Computed values

ScAuGe (P63mc) / r2SCAN / cell volume V 112.3 Å³ / number of atoms in the cell 6
HgCa$_2$LiF$_8$ (P$\bar{1}$) / r2SCAN / cell volume V 159.6 Å³ / number of formula units Z 1 / volume per atom 13.30 Å³
Y$_2$CN$_2$O$_2$ (P$\bar{3}$m1) / r2SCAN+rVV10 / cell volume V 96.58 Å³ / number of formula units Z 1
ordered Mg$_{0.25}$Zn$_{0.75}$Te (Cm) / PBE / cell volume V 492.8 Å³ / number of atoms in the cell 16 / volume per atom 30.80 Å³